Simulation summary

We ran r2SCAN+U+rVV10 on InVTe2O8 in P2_1/c and found that its unit-cell volume is 665.3 Å³ and its number of atoms in the cell is 48.

We ran MACE-MPA-0 (machine-learned potential) on barium iridium indium oxide (Ba2IrInO6) in C2/m and found that its unit-cell volume (20 atoms) is 289.3 Å³.

When RuPdSi2 in Pmc21 is calculated with HSE06, the unit-cell volume (Z = 2) is 110.4 Å³.

We ran r2SCAN+SOC on lutetium copper germanide (LuCuGe) in P6_3mc and found that its unit-cell volume (Z = 2) is 105.6 Å³.

When C14 CaMg2 is calculated with PBEsol, the unit-cell volume (Z = 4) is 330.7 Å³.

We ran PET-OMat-S (machine-learned potential) on GaB3As2BiSb in Cm and found that its unit-cell volume is 309.9 Å³ and its number of atoms in the cell is 16.

We ran PBEsol on NbWCP in Pmma and found that its unit-cell volume is 103.2 Å³ and its number of atoms in the cell is 8.

When MoPd6Ag intermetallic in P4/mmm is calculated with r2SCAN, the unit-cell volume is 121.1 Å³ and the number of atoms in the cell is 8.